Simulation summary

Within r2SCAN, AlSr4Zn [P4/mmm, #123] is found to have an electron occupation of the 3d subshell per zinc atom of 10, a normalized first moment of the occupied Zn 3d projected density of states about EF of -7.12 eV, an electron occupation of the 3p subshell per aluminum atom of 3.0 and a normalized first moment of the occupied Al 3p projected density of states about EF of -1.10 eV.

GaHf4S8 [F-43m, #216] was studied in r2SCAN, where its ΔHf equals -1.60 eV atom⁻¹.

OV [P63/mmc, #194] (temperature: 300, grain: 20) was studied in Boltzmann equation in r²SCAN, where its ⟨Γ/ω⟩ (phonon BTE, r2SCAN, 300 K) equals 0.76 % and its fraction of the phonon thermal conductivity carried by interband tunneling at room temperature (r2SCAN BTE) equals 0.22 %.

Ag3GaIn2Se6 [C2, #5] was studied in r²SCAN+rVV10, where its second-order elastic constant C11 equals 80.6 GPa, its second-order elastic constant C12 equals 48.9 GPa, its second-order elastic constant C13 equals 38.6 GPa, its second-order elastic constant C22 equals 60.8 GPa, its second-order elastic constant C23 equals 49.6 GPa and its second-order elastic constant C33 equals 81.7 GPa.